Computed values

Formula & Space group & Case & Functional & Remark & Result \\
\hline
amorphous Si$_{39}$Zr$_{61}$ & - & - & r2SCAN & a learned potential made the glass; not converged & thermopower at 300 K 0.1 μV/K \\
Li$_{3}$VSe$_{4}$ & P$\bar{4}$3m & - & r²SCAN+rVV10 & - & formation energy -1.06 eV per atom \\
Pnnm CrB$_{4}$(100)/Pnma AlO$_{2}$H(100) stack & - & - & r²SCAN+rVV10 & this method failed a lab check: work of separation & work of separation 1.35 J/m² \\
LiLuW2O8 & P2/c & - & r2SCAN & - & quadrupole coupling size (Lu) 1060 MHz; highest NQR line (Lu) 215 MHz; field gradient Vzz (W) 23.4 ×10²¹ V/m²; field gradient's asymmetry (W) 0.84 \\
FeAl3 & P42/mnm & (101) surface, ending in half a plane of Al over Fe, from the bulk band edges & r2SCAN & - & surface ionization energy 4.61 eV \\
antiperovskite Nd3SnN & Pm-3m & - & r²SCAN+rVV10 & - & permittivity at 633 nm (ε1) 3.9; permittivity at 633 nm (ε2) 14 \\
AuScTe2 & P21/c & - & r²SCAN+rVV10 & - & nearest neighbours (Au–Te) 2.70 Å; nearest neighbours (Sc–Te) 2.91 Å \\
FeCu$_{4}$ZnAl$_{2}$ & P4/mmm & - & r2SCAN & - & net magnetic moment 0.35 μB per atom \\
amorphous Ta$_{0.8}$Hf$_{0.14}$Al$_{0.06}$O$_{2.37}$ & - & - & r²SCAN+rVV10 & a learned potential made the glass; this method failed its lab check; its conductivities tend to be low & Allen-Feldman thermal conductivity at 300 K 0.658 W/(m K); thermal diffusivity at 300 K 0.302 mm²/s \\
MnTiTaO$_{6}$ & P4$_{2}$nm & - & r²SCAN+U & - & mean Bader basin volume (Mn) 7.7 Å³; mean Bader basin volume (Ti) 6.9 Å³; mean Bader basin volume (Ta) 9.0 Å³; mean Bader basin volume (O) 12.5 Å³ \\
TaW$_{3}$ & Immm & - & PBEsol + SOC & - & resistivity at 300 K (a) 4.3 μΩ cm; resistivity at 300 K (b) 4.4 μΩ cm; resistivity at 300 K (c) 4.8 μΩ cm \\
Mg$_{5}$Mn$_{3}$O$_{8}$ & R$\bar{3}$m & u: 6.6, double counting: following, bands: pbesol, kelvin: 600 & PBEsol+DMFT at 600 K with U = 6.6 eV & - & magnetic ions' share of the states at the poorer edge of the gap by DMFT, taken as 0 if there is no gap or a wide band sets it 0.00 % \\
NiIrTe6 & R-3 & - & r2SCAN & - & interband ε2 (3 eV) 15; interband ε2 (5 eV) 5.2 \\
V$_{4}$InC$_{2}$S & P$\bar{6}$m2 & - & r2SCAN & - & elastic constant (C11) 321 GPa; elastic constant (C12) 77.4 GPa; elastic constant (C13) 126 GPa; elastic constant (C33) 310 GPa; elastic constant (C44) 123 GPa \\
HfNbMoIr & F$\bar{4}$3m & - & r2SCAN & - & states at Fermi level with spin-orbit coupling 0.24 per eV per atom \\
Sr$_{2}$TbInS$_{5}$ & Cmc2$_{1}$ & - & r2SCAN & - & nearest neighbours (In–S) 2.40 Å; nearest neighbours (Tb–S) 2.69 Å; nearest neighbours (Sr–S) 2.99 Å \\